| formula | space group | method | result |
|---|---|---|---|
| CaAu₆Si₂ | P4/mmm, no. 123 | r²SCAN | resistivity times mean free path along worst axis 22.9 ×10⁻¹⁶ Ω m² |
| AgSc₆S₄ | Cmcm, no. 63 | r²SCAN | resistivity times mean free path along worst axis 35.9 ×10⁻¹⁶ Ω m² |
| InSn₅ | P1̄, no. 2 | r²SCAN | resistivity times mean free path along worst axis 10.4 ×10⁻¹⁶ Ω m² |
| Th6As2P3S | C2/m | r2SCAN+rVV10 | resistivity times mean free path along worst axis 20.1 ×10⁻¹⁶ Ω m² |
| VCuSb | I4/mmm, no. 139 | r²SCAN | resistivity times mean free path along worst axis 34.2 ×10⁻¹⁶ Ω m² |
| K₃BaAc₂O₆ | C2/m, no. 12 | r²SCAN | resistivity times mean free path along worst axis 246 ×10⁻¹⁶ Ω m²; spin polarisation of current -100 % |
| Ti₂Nb₂VB₆ | Cmmm, no. 65 | r²SCAN | resistivity times mean free path along worst axis 37.4 ×10⁻¹⁶ Ω m² |
| Sr2Ga3Al5 | P-4m2 | r²SCAN | resistivity times mean free path along worst axis 76.2 ×10⁻¹⁶ Ω m² |
| MgRuP | Pnma, no. 62 | r²SCAN | resistivity times mean free path along worst axis 25.6 ×10⁻¹⁶ Ω m² |
| Ba5Pd3 | C2/m | r²SCAN | resistivity times mean free path along worst axis 49.0 ×10⁻¹⁶ Ω m² |
| Mn₅Si | P4/mmm, no. 123 | r²SCAN | resistivity times mean free path along worst axis 24.6 ×10⁻¹⁶ Ω m² |
| YGe | Pnma, no. 62 | r²SCAN | resistivity times mean free path along worst axis 51.1 ×10⁻¹⁶ Ω m² |
| ScFeRuSi₂ | I4̄m2, no. 119 | r²SCAN | resistivity times mean free path along worst axis 22.9 ×10⁻¹⁶ Ω m² |
| HfCuGa₂ | Cmcm, no. 63 | r²SCAN | resistivity times mean free path along worst axis 17.0 ×10⁻¹⁶ Ω m² |
| HfSnSb | P4/nmm, no. 129 | r²SCAN | resistivity times mean free path along worst axis 49.7 ×10⁻¹⁶ Ω m² |
| Nb₅Sn₂Ge | I4/mcm, no. 140 | r²SCAN | resistivity times mean free path along worst axis 21.1 ×10⁻¹⁶ Ω m² |